Crystal	Symmetry	Method	Result
Cu<sub>5</sub>Ag<sub>3</sub>	P4/mmm, tetragonal	r2SCAN	interband contribution to ε<sub>2</sub> at 0.5 eV 15; interband contribution to ε<sub>2</sub> at 0.75 eV 8.2; interband contribution to ε<sub>2</sub> at 1 eV 7.7; interband contribution to ε<sub>2</sub> at 1.25 eV 4.2; interband contribution to ε<sub>2</sub> at 1.5 eV 2.4; interband contribution to ε<sub>2</sub> at 2 eV 5.1
TiMnRuGe	I-4m2, tetragonal	r2SCAN	interband contribution to ε<sub>2</sub> at 3 eV 22; interband contribution to ε<sub>2</sub> at 5 eV 12
CoRhSi	P4/nmm, tetragonal	r2SCAN	interband contribution to ε<sub>2</sub> at 0.5 eV 54; interband contribution to ε<sub>2</sub> at 0.75 eV 43; interband contribution to ε<sub>2</sub> at 1 eV 35; interband contribution to ε<sub>2</sub> at 1.25 eV 27; interband contribution to ε<sub>2</sub> at 1.5 eV 22; interband contribution to ε<sub>2</sub> at 2 eV 17
CaY<sub>2</sub>HfN<sub>4</sub>	P2/m, monoclinic	r2SCAN	interband contribution to ε<sub>2</sub> at 0.5 eV 0.50; interband contribution to ε<sub>2</sub> at 0.75 eV 0.37; interband contribution to ε<sub>2</sub> at 1 eV 1.6; interband contribution to ε<sub>2</sub> at 1.25 eV 4.6; interband contribution to ε<sub>2</sub> at 1.5 eV 6.0; interband contribution to ε<sub>2</sub> at 2 eV 5.7
La2Pt4GeAs3	P-4m2	r2SCAN	interband contribution to ε<sub>2</sub> at 3 eV 12; interband contribution to ε<sub>2</sub> at 5 eV 8.3
Ru<sub>2</sub>Rh<sub>9</sub>Pt	P4/mmm, tetragonal	r2SCAN	interband contribution to ε<sub>2</sub> at 3 eV 17; interband contribution to ε<sub>2</sub> at 5 eV 4.0
La2ScAg2	P4/mbm	r2SCAN	interband contribution to ε<sub>2</sub> at 3 eV 9.5; interband contribution to ε<sub>2</sub> at 5 eV 3.6
niobium indium carbide MAX phase	-	r2SCAN	interband contribution to ε<sub>2</sub> at 0.5 eV 23; interband contribution to ε<sub>2</sub> at 0.75 eV 25; interband contribution to ε<sub>2</sub> at 1 eV 41; interband contribution to ε<sub>2</sub> at 1.25 eV 20; interband contribution to ε<sub>2</sub> at 1.5 eV 14; interband contribution to ε<sub>2</sub> at 2 eV 17